Calculated properties

DFT (LDA) gives CuSiAsTe (space group R3m) a unit cell volume (hexagonal axes) of 275.2 Å³ and a number of atoms in the cell of 12.
PET-OMAD-S (machine-learned potential) gives Al7Nb (space group P2/m) a unit cell volume (Z = 1) of 129.2 Å³.
DFT-PBEsol predicts that ZnMg5S3Se3 (space group R3) has a unit cell volume (hexagonal axes, Z = 3) of 851.6 Å³ and a volume per atom of 23.66 Å³.
r2SCAN+D3(BJ) predicts that TeI2 (space group P42/mnm) has a unit cell volume of 295.0 Å³ and a number of atoms in the cell of 6.